- silver hafnium fluoride (Ag$_2$HfF$_6$) (P$\bar{6}$2m, no. 189), electron transport: r2SCAN + spin-orbit coupling absolute Seebeck coefficient S(T = 600 K) at doping level N = 1e+18 cm⁻³ -507 μV K⁻¹, absolute Seebeck coefficient S(T = 600 K) at doping level N = 1e+19 cm⁻³ -312 μV K⁻¹, absolute Seebeck coefficient S(T = 600 K) at doping level N = 1e+20 cm⁻³ -134 μV K⁻¹
- Y4C3 (I-43d), electrons: r2SCAN + spin-orbit coupling (remark: The undoped crystal's own electrons and holes change the coefficient by 10 μV/K or more up to 10¹⁸ per cm³ at 900 K, and the second set's often at heavier doping and lower temperature too. Those values hang on the gap, and on giving electrons and holes the same relaxation time. r2SCAN usually makes a gap too narrow. HSE06 gives these bands a gap of 1.13 eV) absolute Seebeck coefficient S(T = 600 K) at doping level N = 1e+18 cm⁻³ -555 μV K⁻¹, absolute Seebeck coefficient S(T = 600 K) at doping level N = 1e+19 cm⁻³ -360 μV K⁻¹, absolute Seebeck coefficient S(T = 600 K) at doping level N = 1e+20 cm⁻³ -179 μV K⁻¹, absolute Seebeck coefficient S(T = 600 K) at doping level N = 1e+21 cm⁻³ -68 μV K⁻¹